crystal  symmetry  functional  result
Mg-In compound Mg2In  P-62m  r2SCAN  mean phonon frequency (Mg) 177 cm-1; mean phonon frequency (In) 87 cm-1
F3 O3 Ru2  R-3  r2SCAN  mean phonon frequency 345 cm-1; Debye temperature of the mean phonon frequency 661 K; widest phonon gap 163 cm-1; zero point energy 64.1 meV/atom; isochoric specific heat at 298 K 0.507 J/(g K)